Calculated properties

Ba6Pd (0 1 1) (#62) / r²SCAN / work function: 2.29 eV
MnGa2Se4 (#121) / r²SCAN / energy above hull (E_hull): 12 meV/atom / E_coh: 3.49 eV/atom / mass per unit volume: 4.85 g cm⁻³
Ta2NiAs (#11) / LDA / density of states N(E) averaged over approximately EF ± 0.2 eV: 0.519 states/eV per atom
NbSb3(PO4)6 (#146) / r²SCAN / Raman shift of the strongest line: 1241 cm⁻¹ / Raman peak area percent (strongest line): 37 / scattering efficiency of the strongest Raman line: 920 ×10⁻⁹ per cm per sr / total Raman scattering efficiency: 2500 ×10⁻⁹ per cm per sr / mean optical dielectric constant: 3.20
C2H4N4O2S2 (#14) / r2SCAN+rVV10 / me* (DOS): 7.2 mₑ / effective DOS Nc (T = 300 K): 4.8e+20 per cm³ / energy offset of the second conduction band from the first: 0.00 eV / effective mass of holes: 11 mₑ / mh* (DOS): 12 mₑ / valence band effective density of states Nv at 300 K: 1.1e+21 per cm³
Ga2Mo3O12 (#60), NM calculation / r2SCAN+U / E_form: -1.98 eV/atom
Mn2CoGa (#44) / r²SCAN / mean on-site interatomic force constant (IFC) for Mn: 140 N/m / mean on-site interatomic force constant (IFC) for Co: 135 N/m / mean on-site interatomic force constant (IFC) for Ga: 136 N/m
B4O5F2 (#12) / r2SCAN+rVV10 / hole mass parallel to the c-axis: 1.4 mₑ / hole eff. mass (b direction): 1.5 mₑ
ZrTiGe2Sb2 (#99) / r²SCAN / ε1 at 633 nm: 19 / Im(ε) at 633 nm: 22
N2O4 (P-1) / r2SCAN+rVV10 shifted to the HSE06 gap / n(589 nm) at 46° from the a axis: 1.34 / RI at 589 nm (30° from the c axis): 1.98 / n(589 nm) at 49° from the a axis: 2.08
CaSn2S3 (#164), under an applied pressure of 4.5 GPa / r²SCAN / calculated minimum direct band gap: 0.492 eV
Pd4Au (#71), (010)-plane biaxial strain: +1.5%, cell clamped out of plane / PET-OMAD-S (machine-learned potential) / lowest zone-center optical phonon frequency (negative if imaginary): 66.28 cm⁻¹
Zn2ZrTiTe6 (#6) / r2SCAN+rVV10 / total magnetic moment per atom: 0.00 μ_B/atom
RbInNpCl6 (P42nm) / r2SCAN+U / energy separation between the spin-up and spin-down valence band maxima: 0.07 eV / energy of the other spin channel's band edge above the conduction band minimum: 0.72 eV
RbNaIn2Br6 (#146) / r2SCAN+rVV10 / VB1–VB2 splitting: 1.45 eV
beta-BeO, point defect Li(Be), growth conditions giving the lowest defect formation energy / r2SCAN with HSE06 band edges (remark: further charges may be stable) / formation energy with the Fermi level at midgap: -0.99 eV